DFT results

1. Ta5N6(0001)/SrS2(001) interface: r2SCAN+rVV10 (remark: this method failed a lab check: work of separation) work of separation (WoS) 3.39 J m⁻²
2. P63/mmc TiSe(10-10) on Fm-3m TiN(100): r2SCAN+rVV10 work of separation (WoS) 0.798 J m⁻², d_min (film–substrate) 2.72 Å, Φ(film) − Φ(substrate) 1.11 eV
3. Li(100)/Zr5Te6(11-20) interface: r2SCAN+rVV10 work of separation (WoS) 1.26 J m⁻², d_min (film–substrate) 2.57 Å, Φ(film) − Φ(substrate) -0.631 eV
4. Fm-3m TaC(100) on P6/mmm HfB2(10-11), fit 3: r2SCAN+rVV10 work of separation (WoS) 3.01 J m⁻², d_min (film–substrate) 1.58 Å, Φ(film) − Φ(substrate) -0.726 eV
5. Cmcm La3TaO7(001) on F-43m GaP(110): r2SCAN+rVV10 work of separation (WoS) 1.32 J m⁻², d_min (film–substrate) 1.94 Å, interface dipole -2.12 eV
6. AgAlSe2(101)/AgLaOS(102) interface: r2SCAN+rVV10 work of separation (WoS) 0.71 J m⁻², d_min (film–substrate) 1.74 Å, interface dipole 0.89 eV
7. Fm-3m Au(111) on Fm-3m CaF2(111): r2SCAN+rVV10 (remark: this method failed a lab check: work of separation) work of separation (WoS) 0.43 J m⁻²
8. Fm-3m ScSb(100) on Pnma TiB(001): r2SCAN+rVV10 work of separation (WoS) 2.62 J m⁻², d_min (film–substrate) 2.36 Å, Φ(film) − Φ(substrate) 0.48 eV
9. RbF(100)/Ge(100) interface: r2SCAN+rVV10 work of separation (WoS) 0.516 J m⁻², d_min (film–substrate) 2.38 Å, interface dipole -3.13 eV
10. Ir(100)/TiTe2(0001) interface: r2SCAN+rVV10 work of separation (WoS) 1.90 J m⁻², d_min (film–substrate) 2.57 Å, Φ(film) − Φ(substrate) 0.72 eV
11. ScNbO4(010)/InTaO4(010) interface: r2SCAN+rVV10 work of separation (WoS) 2.32 J m⁻², d_min (film–substrate) 2.19 Å, interface dipole 0.117 eV
12. GdGaO3(001)/CaMg2Bi2(10-11) interface: r2SCAN+rVV10 work of separation (WoS) 1.03 J m⁻², d_min (film–substrate) 1.95 Å, interface dipole -0.895 eV